DFT results

tetragonal MgNa2SbH (P4/mmm) | DFT-PBEsol | electronic DOS in a window of about ±0.2 eV centered on the Fermi energy 0.149 states/eV per atom
AlB2-type TaB2 (P6/mmm), [11-20] axis strained uniaxially by -1% | MS2 | electronic DOS in a window of about ±0.2 eV centered on the Fermi energy 0.335 states/eV per atom | mean Fermi speed 8.869 10⁵ m/s
hexagonal Al4MgSr (P6/mmm), same cell size and shape as SrMgGa4 | MS1 | electronic DOS in a window of about ±0.2 eV centered on the Fermi energy 0.412 states/eV per atom
tetragonal PuNTe (P4/nmm), +2% isotropic strain within the (001) plane | DFT-PBEsol | electronic DOS in a window of about ±0.2 eV centered on the Fermi energy 1.686 states/eV per atom | spin polarisation of the electronic states near the Fermi level 72.29 % | maximum site-projected spin moment 3.955 μB | strain energy 8.585 meV per atom | mean biaxial stress (tension positive) 3.870 GPa
trigonal Ta2ZrSiC4 (P3m1) | HISS | electronic DOS in a window of about ±0.2 eV centered on the Fermi energy 0.428 states/eV per atom | modulus of rigidity (Hill average) 70.56 GPa | Young's modulus (Voigt–Reuss–Hill average) 189.3 GPa | elastic stiffness coefficient c11 321.0 GPa | elastic stiffness coefficient c12 148.6 GPa | elastic stiffness coefficient c13 143.8 GPa
ScGeSe3 (Cmc21), +1% biaxial strain in the (010) plane | rev-vdW-DF2 | electronic DOS in a window of about ±0.2 eV centered on the Fermi energy 0.278 states/eV per atom
tetragonal PdRh2Si2 (P4/mbm) | r2SCAN+rVV10 | electronic DOS in a window of about ±0.2 eV centered on the Fermi energy 0.371 states/eV per atom
monoclinic PdNiSr2Te4 (C2/m) | DFT-r2SCAN | electronic DOS in a window of about ±0.2 eV centered on the Fermi energy 0.286 states/eV per atom
tetragonal Cu3TiZr2 (P4/mmm) | rev-vdW-DF2 | electronic DOS in a window of about ±0.2 eV centered on the Fermi energy 1.337 states/eV per atom | spin polarisation of the electronic states near the Fermi level 0.78 % | maximum site-projected spin moment 0.259 μB
Ta2Pd (P4/nmm), +2.25% shear strain between [001] and [100] | r2SCAN+D3(BJ) | electronic DOS in a window of about ±0.2 eV centered on the Fermi energy 0.771 states/eV per atom | strain energy 2.488 meV per atom | shearing stress 2.133 GPa
(110) tetragonal Mo4Nb5 surface (I4/mmm), 13.6 Å slab | HSE03 | electronic DOS in a window of about ±0.2 eV centered on the Fermi energy 0.741 states/eV per atom
cubic InHg7 (Fm-3m) | rVV10 | electronic DOS in a window of about ±0.2 eV centered on the Fermi energy 0.202 states/eV per atom